DFT results

Crystal	Symmetry	System	Method	Aggregate shear-wave velocity V_S [km s⁻¹]	Debye temperature Θ_D from the average sound velocity [K]
Cs5AuAsP	R-3m, No. 166	ordering with R-3m symmetry, 100% of pairs unlike	SevenNet-0 (machine-learned potential)	0.945	91.59